First-principles data

With hybrid DFT (HSE06), we obtain for FeCsF6 [R-3m, rhombohedral] a unit cell volume (hexagonal axes, 24 atoms) of 440.6 Å³. With r2SCAN+U+rVV10, we obtain for CrMgO3 [Pc, monoclinic] a cell volume V (20 atoms) of 190.8 Å³.